First-principles data

ZrNi2Sb in P63/mmc
functional: r2SCAN
total magnetic moment: 0.00 μB per formula unit

FeCo in R-3m
functional: PBE
total magnetic moment: 0.00 μB per formula unit